Calculated properties

SiCP$_{2}$ (No. 4) was studied in r²SCAN (remark: doubtful), where its energy relative to the Pmn21 order equals 76.08 meV/atom.